Within HSE06, Si substituting for Ga (Si_Ga) in CuAu-I ordered In0.5Ga0.5As (space group P-4m2) (ordered alloy) is found to have a net magnetic moment of the defect with charge +1 of 0 Bohr magnetons.
Within HSE06, the Al–F complex (Al_Zn–F_i) in monoclinic ZnGaInO4 (space group P2/m) (ordered alloy) is found to have a net magnetic moment of the defect with charge 0 of 0 Bohr magnetons.
Within HSE06, La on Zr's site next to Ta on Hf's site in HfZrO4 (space group Pc) (an ordered alloy) (remark: the host may rearrange around La_Zr–Ta_Hf(+2)) is found to have a net magnetic moment of the defect with charge +2 of 2 Bohr magnetons.
The C–Ga complex (C_Ge–Ga_Ge) in Ge was studied in HSE06, where its net magnetic moment of the defect with charge -1 equals 0 Bohr magnetons.
The Ga–N complex (Ga_Al–N_O) in theta-Al2O3 (space group C2/m) was studied in HSE06, where its net magnetic moment of the defect with charge +3 equals 0 Bohr magnetons, its net magnetic moment of the defect with charge +1 equals 0 Bohr magnetons, its net magnetic moment of the defect with charge 0 equals 1 Bohr magnetons and its net magnetic moment of the defect with charge -1 equals 0 Bohr magnetons.
Within HSE06, interstitial H in zinc-blende CdTe (space group F-43m) is found to have a net magnetic moment of the defect with charge +1 of 0 Bohr magnetons and a net magnetic moment of the defect with charge -1 of 0 Bohr magnetons.
The P–vacancy complex (P_Si–v_Si) in β-Si3N4 (space group P63/m) was studied in HSE06 (remark: the host may rearrange around P_Si–v_Si(+1); P_Si–v_Si can rearrange into a lower defect), where its net magnetic moment of the defect with charge +1 equals 2 Bohr magnetons.
The As–In complex (As_Ga–In_Ga) in GaAs was studied in HSE06, where its net magnetic moment of the defect with charge +2 equals 0 Bohr magnetons, its net magnetic moment of the defect with charge +1 equals 1 Bohr magnetons and its net magnetic moment of the defect with charge 0 equals 0 Bohr magnetons.
The Cd–In complex (Cd_Ga–In_Ga) in GaN was studied in HSE06, where its net magnetic moment of the defect with charge +1 equals 2 Bohr magnetons, its net magnetic moment of the defect with charge 0 equals 1 Bohr magnetons and its net magnetic moment of the defect with charge -1 equals 0 Bohr magnetons.
Within HSE06, the Li–O complex (Li_i–O_i) in Si is found to have a net magnetic moment of the defect with charge +1 of 0 Bohr magnetons.
Within HSE06, Li substituting for Mg (Li_Mg) in MgO is found to have a net magnetic moment of the defect with charge +1 of 2 Bohr magnetons, a net magnetic moment of the defect with charge 0 of 1 Bohr magnetons and a net magnetic moment of the defect with charge -1 of 0 Bohr magnetons.
The vacancy–H complex (v_Sn–H_i) in tetragonal rutile SnO2 was studied in HSE06 (remark: v_Sn–H_i can rearrange into a lower defect), where its net magnetic moment of the defect with charge -2 equals 1 Bohr magnetons and its net magnetic moment of the defect with charge -3 equals 0 Bohr magnetons.
The F–F complex (F_O–F_i) in bixbyite In2O3 (space group Ia-3) was studied in HSE06, where its net magnetic moment of the defect with charge +1 equals 1 Bohr magnetons and its net magnetic moment of the defect with charge 0 equals 0 Bohr magnetons.
Within HSE06, the Si–Si complex (Si_La–Si_La) in hexagonal La2O3 (space group P-3m1) (remark: the host may rearrange around Si_La–Si_La(-2)) is found to have a net magnetic moment of the defect with charge -2 of 0 Bohr magnetons.
Within HSE06, the Na–vacancy complex (Na_Zn–v_S) in zinc-blende ZnS (space group F-43m) is found to have a net magnetic moment of the defect with charge +1 of 0 Bohr magnetons and a net magnetic moment of the defect with charge -1 of 0 Bohr magnetons.
The Zn–vacancy complex (Zn_Al–v_Al) in AlN was studied in HSE06 (remark: Zn_Al–v_Al(-4) may not be converged; Zn_Al–v_Al can rearrange into a lower defect), where its net magnetic moment of the defect with charge -4 equals 0 Bohr magnetons.
Within HSE06, F on O's site next to a vacancy of Ga in β-Ga2O3 (space group C2/m) (remark: another spin is within 0.1 eV) is found to have a net magnetic moment of the defect with charge +1 of 3 Bohr magnetons.
The vacancy–H complex (v_Si–H_i) in α-quartz SiO2 was studied in HSE06 (remark: v_Si–H_i(-3) may not be converged), where its net magnetic moment of the defect with charge -3 equals 0 Bohr magnetons.
Within HSE06, the Hf–vacancy complex (Hf_Al–v_Al) in rhombohedral AlLaO3 (remark: the host may rearrange around Hf_Al–v_Al(+1); a level of Hf_Al–v_Al may be missing) is found to have a net magnetic moment of the defect with charge +1 of 1 Bohr magnetons.
The Cl–P complex (Cl_C–P_Si) in 4H-SiC was studied in HSE06 (remark: Cl_C–P_Si(+4) may not be converged), where its net magnetic moment of the defect with charge +4 equals 0 Bohr magnetons.
Within HSE06, the In–Sn complex (In_Zn–Sn_Zn) in ZnO is found to have a net magnetic moment of the defect with charge +3 of 0 Bohr magnetons, a net magnetic moment of the defect with charge +2 of 1 Bohr magnetons and a net magnetic moment of the defect with charge +1 of 0 Bohr magnetons.
The vacancy–H complex (v_Se–H_i) in ZnSe was studied in HSE06, where its net magnetic moment of the defect with charge +1 equals 0 Bohr magnetons and its net magnetic moment of the defect with charge -1 equals 0 Bohr magnetons.
C on O's site next to interstitial Cu in monoclinic HfO2 (space group P21/c) was studied in HSE06 (remark: the host may rearrange around C_O–Cu_i(-3); a level of C_O–Cu_i may be missing), where its net magnetic moment of the defect with charge -3 equals 0 Bohr magnetons.